Simulation summary

- Al2Ca3As4 (space group C2/c, #15), +2.4% biaxial (010) strain at constant perpendicular cell length: HSE06 lowest q = 0 optical phonon frequency ν_opt (minus sign if imaginary) 51.46 cm^-1